Simulation summary

At the r²SCAN+rVV10 level, magnesium scandium selenide spinel shows a conventional cell volume of 1380 Å³, a number of atoms in the cell of 56 and a volume per atom of 24.65 Å³.